Calculated properties

Crystal, Symmetry, Case, observed, Theory, γ [mJ/(mol K²)]
NiLiP, P4/nmm, at the lattice parameters of RhNiP, -, PBEsol+DMFT, 5.034
AlFe2Si, P4/mmm, -, -, PBEsol+DMFT, 11.424
cubic Laves phase Ni2La, -, -, Ni2La (phase not stated): Sommerfeld coefficient 12.519 mJ/(mol K²) (low-temperature heat capacity), PBEsol+DMFT, 3.483
PdCo4Ag, F-43m, -, -, PBEsol+DMFT, 226.50
InNbTi2, Cmmm, -, -, PBEsol+DMFT, 11.496
NbPt2Se3Te3, Cm, -, -, PBEsol+DMFT, 13.968
RuCu, Pm-3m, -, -, PBEsol+DMFT, 7.314
V2W2S5Te3, P3m1, at the lattice parameters of W2Mo2S5Te3, -, PBEsol+DMFT, 48.43